Computed values

Formula  Symmetry  Method  S_vib at 50 K [J/(mol K)]  S_vib at 100 K [J/(mol K)]  S_vib at 200 K [J/(mol K)]  S_vib at 298 K [J/(mol K)]  S_vib at 600 K [J/(mol K)]  S_vib at 1000 K [J/(mol K)]
HfZrGa  Fmmm  r²SCAN  11.4  39.3  81.9  110.1  161.1  199.2
Cu2MgSiSeS3  Cm  r²SCAN  25.6  76.0  165.6  232.0  362.4  461.6
BaAu2SiSe4  No. 23  r2SCAN+rVV10  73.6  155.2  266.4  339.2  473.6  575.2
LaTaON2  Pmc21  r²SCAN  10.5  34.0  79.5  115.5  191.5  252.5